Simulation summary

r2SCAN gives Ta3Ba2Na2O10 (space group I4/mmm) a magnetic moment of 0.00 μB/formula unit.
r2SCAN+rVV10 gives CsPtGa4Sn2 (space group P4/mmm) a magnetic moment of 0.00 μB/formula unit.
r2SCAN+U+rVV10 predicts that MnLiCs2Cl6 (space group P4/mmm) has a magnetic moment of 0.00 μB/formula unit.
r2SCAN+U predicts that TiHg2LiF6 (space group C2) has a magnetic moment of 0.00 μB/formula unit.
r2SCAN+rVV10 predicts that SbN (antimony nitride) (space group P3m1) has a magnetic moment of 0.00 μB/formula unit.
r2SCAN gives AuSc5Sb2 (space group Pbam) a magnetic moment of 1.50 μB/formula unit.
r2SCAN gives MgZr2O5 (space group Cmcm) a magnetic moment of 0.00 μB/formula unit.
r2SCAN predicts that Be2IrCo3Ti2 (space group Pn-3m) (remark: the magnetic order is undecided) has a magnetic moment of 0.00 μB/formula unit.
r2SCAN gives RhZn2Al (space group Fm-3m) a magnetic moment of 0.00 μB/formula unit.
r2SCAN predicts that Zr5Li3N7 (space group P3m1) has a magnetic moment of 0.00 μB/formula unit.
r2SCAN gives ScZrN (space group R-3m) (remark: the magnetic order is undecided) a magnetic moment of 0.1 μB/formula unit.
r2SCAN predicts that SnGa2MgN4 (space group Pc) has a magnetic moment of 0.00 μB/formula unit.
optPBE-vdW predicts that RuCo2AlC (space group P4/mmm) (remark: other calculations of this phase find no net moment) has a magnetic moment of 0.94 μB/formula unit.
r2SCAN+U predicts that NbBi2NaO6 (space group Pa-3) has a magnetic moment of 0.00 μB/formula unit.
r2SCAN+rVV10 predicts that Sc5CoAg4 (space group P4/mmm) (remark: another spin order may be lower) has a magnetic moment of 0.61 μB/formula unit.
LDA predicts that PtVSe4 (space group P2/m) (remark: another spin order may be lower) has a magnetic moment of 1.21 μB/formula unit.
PBEsol predicts that FeCo4Pt5 (space group Pmmm) has a magnetic moment of 11.96 μB/formula unit.
r2SCAN gives Fe2B3 (space group P63/mmc) a magnetic moment of 0.00 μB/formula unit.
HSE06+D3(BJ) predicts that V2Se3Te (space group P-6m2) (remark: other calculations of this phase find no net moment) has a magnetic moment of 2.11 μB/formula unit.
PBE+U gives CuCoF5 (space group Pnma) a magnetic moment of 0.00 μB/formula unit.
r2SCAN gives MnNiSn (space group Cmcm) a magnetic moment of 0.00 μB/formula unit.
r2SCAN predicts that Li5MgHf18N24 (space group P-3m1) has a magnetic moment of 0.00 μB/formula unit.
PBE predicts that Li5BrCl4 (space group R3m) has a magnetic moment of 0.00 μB/formula unit.
HSE06 predicts that Mn6NiBi2 (space group P-62m) (remark: doubtful) has a magnetic moment of 0.43 μB/formula unit.
r2SCAN gives BiLa2O5 (space group P2_1/c) a magnetic moment of 0.00 μB/formula unit.
r2SCAN predicts that Al4Ni15Sc (space group P4/mmm) has a magnetic moment of 4.13 μB/formula unit.
r2SCAN+U+rVV10 gives MnSrRb2I6 (space group R-3) a magnetic moment of 0.00 μB/formula unit.
MVS predicts that AlVRh2 (space group Fm-3m) has a magnetic moment of 1.84 μB/formula unit.
r2SCAN predicts that CuRh2Ba (space group R-3m) has a magnetic moment of 0.00 μB/formula unit.
r2SCAN gives Os10Ru2B15 (space group Cmcm) a magnetic moment of 0.00 μB/formula unit.
r2SCAN predicts that V2NbAl3O12 (space group C2/m) has a magnetic moment of 0.00 μB/formula unit.
r2SCAN predicts that RuCoLa4 (space group P2_1/c) has a magnetic moment of 0.00 μB/formula unit.